CsTi15N18 (P-31m) was studied in r2SCAN meta-GGA, where its cell volume equals 404.9 Å³ and its number of formula units Z equals 1.
Within GGA-PBEsol, ScHfAg4 (P4/mmm) is found to have a cell volume of 107.8 Å³ and a number of formula units Z of 1.
Within GGA-PBEsol, scheelite gadolinium orthotantalate is found to have a cell volume of 300.0 Å³ and a number of formula units Z of 4.
Ag2CdGeSe2Te2 (C2) was studied in DFT-LDA, where its cell volume equals 439.9 Å³, its number of formula units Z equals 2 and its volume per atom equals 27.49 Å³.
RbAlH4 (I-4m2) was studied in GGA-PBEsol, where its cell volume (12 atoms) equals 196.2 Å³.
Within r2SCAN+rVV10, Ag3BiSe4 (P-1) is found to have a cell volume of 386.4 Å³ and a number of atoms in the cell of 16.
Within PET-MAD-S 1.6 (machine-learned potential), Zr6AlGa2N3 (C2/m) is found to have a cell volume (Z = 2) of 388.5 Å³.
PbSnS2 (Amm2) was studied in rev-vdW-DF2, where its cell volume (Z = 2) equals 200.2 Å³.
Within Stillinger-Weber (force field), zincblende cadmium(II) selenide is found to have a cell volume of 221.4 Å³ and a number of formula units Z of 4.
Sr3HfFeRuO9 (P3m1) was studied in SevenNet-0 (machine-learned potential), where its cell volume (Z = 1) equals 197.2 Å³.
Within MS2, beta-carborundum is found to have a cell volume (8 atoms) of 83.12 Å³.
Ba2BN2Cl (R-3m) was studied in r2SCAN meta-GGA, where its cell volume (hexagonal axes) equals 438.5 Å³ and its number of formula units Z equals 3.